Calculated properties

Formula; Symmetry; Case; Method; Wire-grid extinction ratio at 193 nm [dB]; Wire-grid transmittance at 193 nm [%]
barium zinc bismuth arsenide (BaZnBiAs); I4/mmm, tetragonal; -; Meep, on r2SCAN+rVV10; 12.0; 27
monoclinic Gd2Mo3O12; -; gap: HSE06, wavelength: 193, period: 100, width: 30, height: 90; Meep, on r2SCAN+U with the gap of HSE06; 23.4; 46
hafnium vanadium oxide (HfV2O6); Pbcn, orthorhombic; -; Meep, on r2SCAN+U with the gap of HSE06; 37.8; 25